Calculated properties

Calculations on Va_Ga in GaVO4 (C2/m) with r2SCAN with HSE06 band edges (remark: further charges may be stable) yield a unpaired electrons (charge +3) of 0.00, a unpaired electrons (charge +2) of 1, a unpaired electrons (charge +1) of 2 and a unpaired electrons (charge -3) of 0.00.
With r2SCAN with HSE06 band edges, we obtain for v_Sr in SrMg2N2 (P-3m1) (remark: further charges may be stable) a unpaired electrons (charge -1) of 1 and a unpaired electrons (charge -2) of 0.00.